First-principles data

Rh2CuAl3 in No. 123 was studied in DFT (r2SCAN), where its absorption of a small sphere in water (400 to 700 nm) equals 21 μm²/μm³ and its absorption of a small sphere in water (700 to 1350 nm) equals 4.0 μm²/μm³.
MgRhCu in Imma was studied in DFT (r2SCAN), where its absorption of a small sphere in water (400 to 700 nm) equals 18 μm²/μm³ and its absorption of a small sphere in water (700 to 1350 nm) equals 4.6 μm²/μm³.